DFT results

Compound  Symmetry  Case  Functional  Band gap of the HSE06 run from which G0W0 starts [eV]
Cu$_{2}$MnSnO$_{4}$  C2/m, no. 12  start: HSE06  DFT (HSE06)  1.73